DFT results

r2SCAN gives Sc6Sb3As2Te [C2/m] a D(EF) with spin-orbit interaction of 0.24 per eV per atom. r2SCAN gives CaPtAs [P-6m2] a Re εr at 633 nm wavelength of -6.6 and an imaginary part of the dielectric constant at a wavelength of 633 nm of 11. r2SCAN + spin-orbit coupling gives holes in the valence band of Ca3Ga4O9 [Cmm2] (remark: The holes are so heavy that they may hop rather than move in bands, which the calculation assumes) a Seebeck coefficient S at T = 900 K and doping concentration 1e+18 cm⁻³ of 784 μV K⁻¹, a Seebeck coefficient S at T = 900 K and doping concentration 1e+19 cm⁻³ of 586 μV K⁻¹, a Seebeck coefficient S at T = 900 K and doping concentration 1e+20 cm⁻³ of 388 μV K⁻¹ and a Seebeck coefficient S at T = 900 K and doping concentration 1e+21 cm⁻³ of 194 μV K⁻¹. r2SCAN gives Ni2RhGe [P21] a computed energy gap of 0.00 eV. r2SCAN predicts that BeGeN2 [I-42d] (remark: without LO-TO splitting) has a highest Γ-point phonon frequency of 786 cm^-1. r2SCAN gives hexagonal perovskite Ba3MgRu2O9 a principal EFG component Vzz at the Mg site of 0.27 ×10²¹ V/m², an EFG asymmetry parameter η at the Mg site of 0.00, a magnitude of the Mg quadrupole coupling constant of 1.32 MHz, a frequency of the uppermost Mg NQR line of 0.395 MHz, a principal EFG component Vzz at the Ru site of -0.76 ×10²¹ V/m² and an EFG asymmetry parameter η at the Ru site of 0.00. r2SCAN with HSE06 band edges gives a native chromium interstitial in AgBiCr2O8 [I-4] (remark: further charges may be stable; By its imaginary polar vibration the perfect crystal would distort at 0 K, and these numbers are for the undistorted form) a (1+/0) defect level above the top of the valence band of 1.82 eV. r2SCAN gives the 119Sn Mössbauer effect in ScCoNiSn [F-43m] a δIS (Sn, rel. to CaSnO3 or SnO2) of 1.26 mm/s and a quadrupolar splitting for Sn of 0.00 mm/s. r2SCAN gives Na3ScNp2S6 [C2/m] an average atomic basin volume of sodium from Bader analysis of 9.4 Å^3, an average atomic basin volume of scandium from Bader analysis of 10.6 Å^3, an average atomic basin volume of neptunium from Bader analysis of 20.8 Å^3 and an average atomic basin volume of sulfur from Bader analysis of 32.2 Å^3. r2SCAN gives Ti4In2ON [P-3m1] a single-crystal elastic constant C11 of 256 GPa, a single-crystal elastic constant C12 of 79.8 GPa, a single-crystal elastic constant C13 of 114 GPa, a single-crystal elastic constant C33 of 244 GPa, a single-crystal elastic constant C44 of 86.9 GPa and a single-crystal elastic constant C14 of -11.7 GPa. r2SCAN+rVV10 predicts that a Pd2B(010)/Mo2N(001) stack has an interfacial work of separation of 2.86 J m-2, a minimum distance across the interface d_min of 2.17 Å and a contact potential difference Φ(Pd2B) − Φ(Mo2N) of 0.86 eV. PBEsol predicts that Al3BNP3 [Cm] has a softest optical mode frequency at q = 0 (negative if unstable) of 99.76 cm^-1.